Calculated properties

Compound; Space group; Case; lab value; Functional; Remark; Result
monoclinic GaLiCs2H4F2; C2/m, no. 12; -; -; GGA-PBEsol; doubtful; hole effective mass (harmonic mean over directions) 0.909 mₑ
rhombohedral zinc silicon nitride; R3m, no. 160; (0001) biaxial strain, ε_∥ = +1.5%, ε_⊥ = 0; -; r2SCAN+D4; -; "hole effective mass (harmonic mean over directions) 0.646 mₑ; ΔE vs. the undeformed cell 6.607 meV per atom; mean biaxial stress (tension positive) 6.860 GPa"
potassium chloride; -; at a pressure of 4 GPa; -; DFT-LDA; -; hole effective mass (harmonic mean over directions) 1.152 mₑ
zinc-blende InP; F-43m; +1.2% uniaxial strain along [111]; unstrained InP (F-43m): hole mass = 0.6 m_e (300 K); mBJ; -; hole effective mass (harmonic mean over directions) 0.246 mₑ